DFT results

1. TiMoN (P4/nmm): HISS unit cell volume 68.86 Å³, number of atoms in the cell 6
2. Sr3Cu2Ag4 (C2/m): r2SCAN volume of the conventional unit cell (Z = 2) 452.9 Å³